Computed values

| Crystal | Symmetry | Theory | Result |
|---|---|---|---|
| GaAl5 | Cmmm, orthorhombic | r²SCAN | gallium 4s density of states at the Fermi energy per eV per gallium atom 0.12; gallium 4p density of states at the Fermi energy per eV per gallium atom 0.22; aluminum 3p density of states at the Fermi energy per eV per aluminum atom 0.23 |
| Mg2InGe | P21/m, monoclinic | r²SCAN | computed E_gap 0.00 eV |
| TaNbSe | P4/nmm | r²SCAN+rVV10 | elastic constant C11 260 GPa; elastic constant C12 110 GPa; elastic constant C13 33.8 GPa; elastic constant C33 73.4 GPa; elastic constant C44 30.0 GPa; elastic constant C66 115 GPa |
| ZrPtZn3 | P21/m, monoclinic | r²SCAN | modulus of rigidity (G) 52.8 GPa; E 140 GPa; ν 0.33; theoretical density 10.2 g/cm3; bulk modulus B 130 GPa; universal elastic anisotropy (AU) 1.6 |